NbRu2Fe (P4/mmm), (110) surface, 11.0 Å film by LDA (remark: doubtful: it includes the strain energy of another functional's geometry) => surface energy 2.59 J/m^2
Cu5V2O10 (P-1) by r2SCAN+DMFT at 600 K => percentage of magnetic-ion-derived states at the poorer edge of the DMFT gap E_g, reported as 0 if E_g is zero or set by a wide band 45 %
Ta₃Be₂GaC (P3m1, No. 156) by r2SCAN => ΔE_f -0.16 eV per atom
Si₃C (Pmn2₁, No. 31), biaxially strained by -1.5% in the (100) plane by AM05 => density of states N(E) averaged over approximately E_F ± 0.2 eV 0.082 states/eV per atom, E_strain 6.261 meV atom⁻¹, mean in-plane stress σ_∥ (positive = tensile) -4.789 GPa
Zn₅Al₂S₈ (I4̄m2, No. 119), conduction-band electrons by r2SCAN + spin-orbit coupling => 900 K Seebeck coefficient when doped to 1e+18 carriers per cubic centimeter -470 μV K⁻¹, 900 K Seebeck coefficient when doped to 1e+19 carriers per cubic centimeter -278 μV K⁻¹, 900 K Seebeck coefficient when doped to 1e+20 carriers per cubic centimeter -137 μV K⁻¹
Ca₃In₂O₆ (I4/mmm, No. 139), pressurized to 3 GPa by r2SCAN => threshold energy for strong absorption (10 per micrometer) 4.463 eV, reflectance at 589 nm 11.76 %, RI at 589 nm 2.044, k (589 nm) 0.000, RI at 193 nm 2.417, k (193 nm) 0.834
Hf₄SiC₂S (P6̄m2, No. 187) by r2SCAN => electron-phonon resistivity at 300 K 53.5 μΩ·cm
LaPt3As (P4/nmm) by r2SCAN => elastic tensor component C11 223 GPa, elastic tensor component C12 96.3 GPa, elastic tensor component C13 121 GPa, elastic tensor component C33 266 GPa, elastic tensor component C44 61.4 GPa, elastic tensor component C66 56.7 GPa